Calculated properties

## Ga4Co3 (P4/mmm, No. 123)
DFT (r2SCAN) results
unit cell volume (Z = 1): 90.79 Å³
volume per atom: 12.97 Å³

## Bi3Pt2Te (P-3m1, No. 164)
r²SCAN+D4 results
unit cell volume: 319.1 Å³
number of formula units Z: 2

## Zn10Si9As14P2Te4 (C2, No. 5)
r²SCANh results
unit cell volume (Z = 2): 1743 Å³
volume per atom: 22.34 Å³

## Ag2PbS2 (P-3m1, No. 164)
hybrid DFT (HSE06) results
unit cell volume (Z = 1): 111.8 Å³
volume per atom: 22.36 Å³

## Pt3LaSe4 (Pm-3n, No. 223)
DFT (r2SCAN) results
unit cell volume (Z = 2): 350.6 Å³
volume per atom: 21.91 Å³

## Ga6NP4As (P3m1)
LAK results
remark: doubtful: the cell isn't fully relaxed
unit cell volume (Z = 1): 239.3 Å³
volume per atom: 19.95 Å³

## Ga2ZnPt2La (P-3m1, No. 164)
DFT (r2SCAN) results
unit cell volume: 113.9 Å³
number of atoms in the cell: 6

## CoPO4 (C2/m)
vdW-DF3-opt1 results
unit cell volume (12 atoms): 114.1 Å³

## CuAu-ordered GaInP2
PET-OMAD-S (machine-learned potential) results
unit cell volume: 90.69 Å³
number of formula units Z: 1
volume per atom: 22.67 Å³

## WLi2F6 (P312, No. 149)
MS-B86bl results
remark: doubtful: it relaxed to a cell whose proportions differ from the given one's by over 8%
unit cell volume: 109.2 Å³
number of atoms in the cell: 9

## ClF8P (Pcca, No. 54)
r²SCAN+rVV10 results
unit cell volume: 501.2 Å³
number of formula units Z: 4

## BiAlSe (P21/m, No. 11)
rVV10 results
unit cell volume: 183.9 Å³
number of atoms in the cell: 6

## PbGeSi2O8 (Immm, No. 71)
DFT (r2SCAN) results
unit cell volume (24 atoms): 231.1 Å³

## LiFe6Ge6 (P6/mmm)
DFT (r2SCAN) results
unit cell volume: 176.5 Å³
number of atoms in the cell: 13

## NaCl-type zinc selenide
RPBE results
unit cell volume: 160.7 Å³
number of atoms in the cell: 8

## AlGeSi6 (R3, No. 146)
DFT (r2SCAN) results
unit cell volume (hexagonal axes): 458.4 Å³
number of formula units Z: 3
volume per atom: 19.10 Å³

## TcCr2Na2O6 (Cm, No. 8)
r²SCAN+U results
unit cell volume: 253.2 Å³
number of formula units Z: 2

## AlGaInAs3 (Cm, No. 8)
PET-OMat-S+D3(BJ) (machine-learned potential) results
unit cell volume (24 atoms): 591.3 Å³

## IrReHo2B4 (Pmn21, No. 31)
DFT-PBE results
unit cell volume (Z = 2): 200.5 Å³

## zirconium silicate (ZrSiO4) (Cmmm, No. 65)
r²SCAN+D3(BJ) results
unit cell volume (Z = 2): 122.7 Å³

## Sr6RhGa2 (P-62m)
PET-OMAD-S (machine-learned potential) results
unit cell volume (Z = 1): 294.1 Å³

## alpha-nickel(II) sulfide
PET-OMat-S (machine-learned potential) results
unit cell volume (Z = 2): 53.32 Å³

## Ga8CuAg7Te8S8 (P1, No. 1)
HSEsol results
unit cell volume (Z = 1): 787.8 Å³
volume per atom: 24.62 Å³

## MgZn2S3 (P3m1)
DFT (r2SCAN) results
unit cell volume: 123.0 Å³
number of atoms in the cell: 6

## Cu3Pd2 (P4/mmm, No. 123)
EAM (force field) results
unit cell volume: 134.2 Å³
number of atoms in the cell: 10

## Li6TlPb3 (P21/m)
DFT (r2SCAN) results
unit cell volume: 416.0 Å³
number of atoms in the cell: 20

## CdAgPdHf (F-43m, No. 216)
DFT (r2SCAN) results
unit cell volume (16 atoms): 287.2 Å³
volume per atom: 17.95 Å³

## AgTi2 (I4/mmm, No. 139)
DFT (LDA) results
unit cell volume: 96.15 Å³
number of formula units Z: 2
volume per atom: 16.03 Å³

## Na3CuSe2 (P42/mcm)
r²SCAN+rVV10 results
unit cell volume (12 atoms): 294.0 Å³

## silver cobalt oxide (AgCoO2) (P63mc, No. 186)
BLYP results
unit cell volume (8 atoms): 92.16 Å³

## hexagonal BiRb3
r²SCAN+rVV10 results
unit cell volume: 402.1 Å³
number of atoms in the cell: 8

## Fe4Mo (I4/m, No. 87)
EAM (force field) results
unit cell volume: 124.1 Å³
number of formula units Z: 2